Simulation summary

## orthorhombic BaSrHfZrO$_{6}$ (space group Pmmm)
PBEsol results
cell volume: 142.3 Å³
number of formula units Z: 1

## monoclinic AlCr$_{2}$SeCl$_{5}$ (space group Cm)
r²SCAN+rVV10 results
cell volume (18 atoms): 422.8 Å³

## TaNSe (space group P3m1)
r²SCAN+rVV10 results
volume of the unit cell: 52.95 Å³
number of formula units Z: 1
volume per atom: 17.65 Å³

## Tl2H2TeSe (space group P-1)
r²SCAN+D3(BJ) results
cell volume: 337.6 Å³
number of atoms in the cell: 12

## LiYF4 (space group I41/a)
r²SCAN+SOC results
cell volume: 285.3 Å³
number of atoms in the cell: 24

## orthorhombic Cs$_{2}$Ag$_{2}$HfS$_{4}$ (space group C222)
r²SCAN+rVV10 results
volume of the unit cell (18 atoms): 512.5 Å³

## CaSrTi2O6 (space group P4mm)
r²SCAN results
unit cell volume: 117.5 Å³
number of formula units Z: 1

## Y3Sc2Rh3 (space group Cmcm)
r²SCAN results
volume of the unit cell (32 atoms): 708.2 Å³
volume per atom: 22.13 Å³

## Li4CdN2 (space group Immm)
r²SCAN results
volume of the conventional unit cell: 198.4 Å³
number of formula units Z: 2

## monoclinic HfZrAl (space group Pm)
BEEF-vdW results
unit-cell volume: 124.8 Å³
number of atoms in the cell: 6

## sphalerite ZnSe
Stillinger-Weber (force field) results
unit cell volume (Z = 4): 182.2 Å³
volume per atom: 22.77 Å³

## tetragonal Ti$_{3}$Ni$_{4}$ (space group I4/mmm)
r²SCAN results
conventional cell volume: 181.5 Å³
number of formula units Z: 2

## CaRhAlSi2 (space group P4/nmm)
r²SCAN results
cell volume (10 atoms): 176.1 Å³
volume per atom: 17.61 Å³

## cubic Hg$_{2}$Sb$_{2}$O$_{7}$ (space group Fd$\bar{3}$m)
r²SCAN results
cell volume V: 1124 Å³
number of formula units Z: 8

## tetragonal Cs$_{2}$MoF$_{5}$ (space group P4/mmm)
r²SCAN results
unit cell volume (Z = 1): 182.9 Å³

## tetragonal SrZrO$_{3}$
SevenNet-l3i5 (machine-learned potential) results
conventional cell volume (20 atoms): 287.9 Å³